tetragonal Lu-Pt compound Lu2Pt in I4/mmm; r2SCAN; volume of the unit cell: 142.8 Å³; number of atoms in the cell: 6